HSE06 hybrid DFT gives the (010) surface of Mg3 S2 Se1 (Immm, #71) (13.2 Å thin film) a CBM depth below vacuum of 2.6 eV.
r2SCAN meta-GGA gives Ga1 Ni5 Ti6 (P-1, #2) a theoretical bandgap of 0.0 eV.